Computed values

DFT (r2SCAN) predicts that Na₂TiO₃ in C2/c (temp. 300 K) has a cutoff frequency for 50% of the phonon heat transport of 76 1/cm and a cutoff frequency for 90% of the phonon heat transport of 254 1/cm.